At the DFT-r2SCAN level, Ca2CuGe2 (space group C2/m, No. 12) shows a distance to the convex hull of 6 meV per atom, an atomization energy per atom of 3.77 eV/atom, a DOS(EF) of 0.31 per eV per atom, a band-structure Sommerfeld coefficient γ_band of 3.65 mJ/(mol K²) and a D_calc of 4.53 g/cm3.
According to DFT-r2SCAN, Zr5Rh2Al4 (space group Pbam) has a distance to the convex hull of 40 meV per atom, an atomization energy per atom of 5.56 eV/atom, a DOS(EF) of 0.39 per eV per atom, a band-structure Sommerfeld coefficient γ_band of 10.1 mJ/(mol K²) and a D_calc of 6.19 g/cm3.
At the DFT-r2SCAN level, Zr2RuSi2 (space group C2/m, No. 12) shows a distance to the convex hull of 19 meV per atom, an atomization energy per atom of 6.37 eV/atom, a DOS(EF) of 0.40 per eV per atom, a band-structure Sommerfeld coefficient γ_band of 4.75 mJ/(mol K²) and a D_calc of 6.65 g/cm3.
At the DFT-r2SCAN level, LaIn3 (space group Pm-3m, No. 221) shows a distance to the convex hull of 10 meV per atom, an atomization energy per atom of 3.37 eV/atom, a DOS(EF) of 0.58 per eV per atom, a band-structure Sommerfeld coefficient γ_band of 5.44 mJ/(mol K²) and a D_calc of 7.41 g/cm3. Experiment gives it a Sommerfeld coefficient of 6.28 mJ/(mol K²) (AuCu3 type).
According to DFT-r2SCAN, TaNi12Ge3 (space group P4/mmm, No. 123) has a distance to the convex hull of 0.0 meV per atom, an atomization energy per atom of 4.98 eV/atom, a DOS(EF) of 0.22 per eV per atom, a band-structure Sommerfeld coefficient γ_band of 8.2 mJ/(mol K²), a D_calc of 10.15 g/cm3 and a DFT+SOC formation energy of -0.270 eV/atom.
At the DFT-r2SCAN level, ZrZnGa (space group P63/mmc) shows a distance to the convex hull of 0.0 meV per atom, an atomization energy per atom of 3.89 eV/atom, a DOS(EF) of 0.34 per eV per atom, a band-structure Sommerfeld coefficient γ_band of 2.43 mJ/(mol K²) and a D_calc of 7.34 g/cm3.
According to DFT-r2SCAN, V4Ir5Zn (space group P4/mmm, No. 123) has a distance to the convex hull of 30 meV per atom, an atomization energy per atom of 6.10 eV/atom, a DOS(EF) of 0.64 per eV per atom, a band-structure Sommerfeld coefficient γ_band of 15.2 mJ/(mol K²), a D_calc of 14.86 g/cm3 and a DFT+SOC formation energy of -0.522 eV/atom.
According to DFT-r2SCAN, ScZrF6 (space group Fm-3m, No. 225) has a distance to the convex hull of 108 meV per atom, an atomization energy per atom of 5.79 eV/atom, a DOS(EF) of 0.40 per eV per atom, a band-structure Sommerfeld coefficient γ_band of 7.60 mJ/(mol K²) and a D_calc of 2.96 g/cm3.